orthorhombic AlPO<sub>4</sub> (space group Cmcm, #63) by HSE06 hybrid DFT => unit-cell volume 233.0 Å³, number of formula units Z 4, volume per atom 9.710 Å³
hexagonal CaCdZn<sub>10</sub> (space group P6/mmm, #191) by DFT-LDA => unit cell volume (Z = 1) 179.8 Å³
orthorhombic Ti<sub>7</sub>In<sub>2</sub>Ga<sub>2</sub>B<sub>8</sub> (space group Pmn2<sub>1</sub>, #31) by DFT (PBEsol) => volume of the conventional unit cell 457.1 Å³, number of formula units Z 2, volume per atom 12.03 Å³
Mg2Cd3S5 (space group Cmc21) by r²SCAN+rVV10 => cell volume 958.8 Å³, number of atoms in the cell 40
orthorhombic RuNiCu<sub>5</sub>Al (space group Pmm2, #25) by SG4 => unit cell volume (8 atoms) 94.76 Å³
orthorhombic V<sub>2</sub>Pt<sub>3</sub>Pd (space group Pmm2, #25) by DFT (PBEsol) => conventional cell volume 84.51 Å³, number of atoms in the cell 6
monoclinic PtIBr (space group Cm, #8) by r²SCAN+rVV10 => unit-cell volume 180.5 Å³, number of formula units Z 2
orthorhombic NbVN<sub>2</sub> (space group Fdd2, #43) by vdW-DF => unit-cell volume (64 atoms) 653.5 Å³
Ga7P2N2Sb3 (space group R3m) by r2SCAN meta-GGA => unit-cell volume (hexagonal axes) 883.4 Å³, number of formula units Z 3
monoclinic La<sub>3</sub>Al<sub>2</sub>VO<sub>9</sub> (space group C2/m, #12) by r²SCAN+U => volume of the unit cell 337.2 Å³, number of atoms in the cell 30
Ta2Ni9Zn (space group P4/mmm) by r2SCAN meta-GGA => unit-cell volume 139.9 Å³, number of formula units Z 1
Ru2PtNiSi4 (space group Pm) by DFT (PBE) => unit cell volume (Z = 1) 110.2 Å³
Ta3Te4Se2 (space group C2/m) by r²SCAN+rVV10 => cell volume V 456.7 Å³, number of atoms in the cell 18
Rb4ZrTiSb4 (space group I222) by mBEEF => unit cell volume 859.4 Å³, number of formula units Z 2
rhombohedral Mg<sub>3</sub>Ru<sub>2</sub>In<sub>2</sub> (space group R-3m, #166) by BEEF-vdW => conventional cell volume (hexagonal axes, Z = 3) 392.1 Å³
cubic LaAlO3 (space group Pm-3m) by SevenNet-l3i5 (machine-learned potential) => conventional cell volume 55.35 Å³, number of formula units Z 1
YMnIn (space group P-62m) by r2SCAN meta-GGA => unit cell volume (Z = 3) 212.7 Å³
hexagonal Be<sub>3</sub>Al<sub>2</sub>Si<sub>6</sub>O<sub>18</sub> (space group P6/mcc, #192) by B3LYP => unit-cell volume (Z = 2) 684.4 Å³, volume per atom 11.80 Å³
triclinic Ca(H<sub>2</sub>PO<sub>4</sub>)<sub>2</sub>·H<sub>2</sub>O (space group P-1, #2) by r²SCAN+rVV10 => unit-cell volume 366.5 Å³, number of atoms in the cell 36
monoclinic In<sub>5</sub>Al<sub>3</sub>N<sub>8</sub> (space group Cm, #8) by PET-OMAD-S (machine-learned potential) => cell volume V 429.8 Å³, number of formula units Z 2, volume per atom 13.43 Å³
tetragonal Hf<sub>2</sub>Ti<sub>2</sub>O (space group P4/mmm, #123) by HSEsol => volume of the unit cell (5 atoms) 78.35 Å³
orthorhombic HfTiCrSi<sub>2</sub> (space group Cmmm, #65) by DFT-LDA => conventional cell volume (Z = 4) 288.3 Å³, volume per atom 14.42 Å³
monoclinic Sn<sub>8</sub>S<sub>3</sub>Se<sub>3</sub>Te<sub>2</sub> (space group Pm, #6) by rev-vdW-DF2 => unit-cell volume (16 atoms) 445.3 Å³
Sc2ZrN2 (space group R-3m) by HSE06+D3(BJ) => unit cell volume (hexagonal axes) 206.3 Å³, number of atoms in the cell 15, volume per atom 13.75 Å³
Al3As2Bi (space group I-4m2) by DFT (PBE) => unit cell volume (12 atoms) 322.2 Å³
monoclinic ordered Sn<sub>0.5</sub>Ge<sub>0.5</sub>Se (space group C2, #5) by SCAN+rVV10 => volume of the unit cell 804.5 Å³, number of atoms in the cell 32
TaPt5 (space group Cmmm) by r2SCAN meta-GGA => unit-cell volume 186.6 Å³, number of formula units Z 2
monoclinic Tl<sub>2</sub>Pb<sub>2</sub>NpO<sub>6</sub> (space group C2/m, #12) by r2SCAN meta-GGA => volume of the conventional unit cell (Z = 2) 445.3 Å³
rhombohedral GaAlN<sub>2</sub> (space group R3m, #160) by PBE+rVV10L => unit cell volume (hexagonal axes) 133.5 Å³, number of formula units Z 3
orthorhombic BaTm<sub>2</sub>ZnO<sub>5</sub> (space group Pnma, #62) by r2SCAN meta-GGA => unit-cell volume (36 atoms) 478.1 Å³, volume per atom 13.28 Å³
t-barium tetrafluorostannate by HSE06 hybrid DFT => unit-cell volume 220.9 Å³, number of atoms in the cell 12
tetragonal Ag<sub>2</sub>FCl (space group P4/mmm, #123) by LAK => conventional cell volume (Z = 1) 76.92 Å³